DFT results

At the r²SCAN level, SrNiGe (Pnma) shows a unit cell volume of 270.5 Å³ and a number of atoms in the cell of 12. According to r²SCAN, In₃Al₂P₄Sb (#160) has a unit cell volume (hexagonal axes) of 760.1 Å³ and a number of atoms in the cell of 30.